## Cr2ReO6 in P42/mnm, at T = 600 K
r2SCAN+U results
lattice thermal conductivity (a): 15 W/(m K)
lattice thermal conductivity (b): 15 W/(m K)
lattice thermal conductivity (c): 18 W/(m K)